Calculations on monoclinic NaCa6LaCd7As6Se6 (Pm) with r2SCAN+rVV10 yield a magnetic moment of 0.00 Bohr magnetons per atom.
With HSE06, we obtain for tetragonal ScTi2BiO6 (I4mm) a magnetic moment of 0.20 Bohr magnetons per atom.
Calculations on orthorhombic FeTi6N4 (Cmcm) with r2SCAN yield a magnetic moment of 0.00 Bohr magnetons per atom.
Calculations on monoclinic Y2CrTiO6 (P2_1/c) with r2SCAN+U yield a magnetic moment of 0.00 Bohr magnetons per atom.
With r2SCAN, we obtain for hexagonal Ti3V2P3 (P6_3/mcm) a magnetic moment of 0.00 Bohr magnetons per atom.
Calculations on orthorhombic DyRhO3 (Pnma) with r2SCAN (remark: 4f moments left out) yield a magnetic moment of 0.00 Bohr magnetons per atom.
Calculations on cubic CuV2S4 (Fd-3m) with revTPSS (remark: in its own antiferromagnetic order) yield a magnetic moment of 0.00 Bohr magnetons per atom.
Calculations on orthorhombic Cr4FeAl6 (Immm) with PBEsol (remark: not the ground state) yield a magnetic moment of 0.97 Bohr magnetons per atom.
With r2SCAN, we obtain for monoclinic Bi7InV24O72 (C2) a magnetic moment of 0.00 Bohr magnetons per atom.
Calculations on YZrSb (I4/mmm) with r2SCAN+rVV10 yield a magnetic moment of 0.11 Bohr magnetons per atom.
Calculations on orthorhombic ZrVGa (Pnma) with r2SCAN yield a magnetic moment of 0.00 Bohr magnetons per atom.
Calculations on Cu3Co4O7 (R3m) with HSE06 yield a magnetic moment of 0.00 Bohr magnetons per atom.
Calculations on cubic Na3B3Te2O12 (Ia-3d) with r2SCAN yield a magnetic moment of 0.00 Bohr magnetons per atom.
Calculations on orthorhombic BaCu2O4 (Cmmm) with SCAN yield a magnetic moment of 0.00 Bohr magnetons per atom.
With r2SCANh, we obtain for C15 LaRu2 (Fd-3m) a magnetic moment of 0.64 Bohr magnetons per atom.
Calculations on orthorhombic RbYbCoO3 (Cmcm) with r2SCAN+U yield a magnetic moment of 0.00 Bohr magnetons per atom.